Calculated properties

Formula & Space group & Functional & Result \\
\hline
Ni$_4$Mg$_8$Ca & I4/mmm & r2SCAN & reflectance at 450 nm 70 %; reflectance at 550 nm 59 %; reflectance at 633 nm 56 %; reflectance at 650 nm 57 % \\
Ir$_4$RhLa$_2$Ge$_3$ & P$\bar{4}$m2 & r2SCAN & Im ε$_{inter}$ at ħω = 0.5 eV 67; Im ε$_{inter}$ at ħω = 0.75 eV 34; Im ε$_{inter}$ at ħω = 1 eV 32; Im ε$_{inter}$ at ħω = 1.25 eV 33; Im ε$_{inter}$ at ħω = 1.5 eV 30; Im ε$_{inter}$ at ħω = 2 eV 17 \\
CaNa$_3$Cs$_4$SbTe$_3$ & P2$_1$/m & r²SCAN+rVV10 & volumetric mass density 3.93 g/cm^3; ΔE vs. competing phases 6 meV/atom; cohesive energy E$_c$ 2.77 eV/atom \\
GaZn$_3$Y & I4mm & r2SCAN & PDOS(E$_F$) of yttrium 4d orbitals per eV per atom of Y 0.83; PDOS(E$_F$) of zinc 3d orbitals per eV per atom of Zn 0.010; PDOS(E$_F$) of gallium 4s orbitals per eV per atom of Ga 0.029; PDOS(E$_F$) of gallium 4p orbitals per eV per atom of Ga 0.25 \\